At the r²SCAN level, Ge1 Mg4 Si1 in R3̄m shows a vibrational entropy at 50 K of 7.8 J/(mol K), a vibrational entropy at 100 K of 40.2 J/(mol K), a vibrational entropy at 200 K of 109.8 J/(mol K), a vibrational entropy at 298 K of 161.4 J/(mol K), a vibrational entropy at 600 K of 261.0 J/(mol K) and a vibrational entropy at 1000 K of 336.6 J/(mol K).

According to r²SCAN, Al1 As1 In1 P1 in P3m1 has a frequency of the lowest Γ-point optical mode (negative values denote imaginary frequencies) of 64.70 cm-1, a mean coefficient of linear thermal expansion at T = 300 K of 4.372 ppm/°C, an α⊥c(300 K) of 4.396 ppm/°C, a linear expansion coefficient α∥c at 300 K of 4.324 ppm/°C, an average Grüneisen parameter at 300 K of 0.620 and an isobaric heat capacity at 300 K of 89.20 J/(mol K).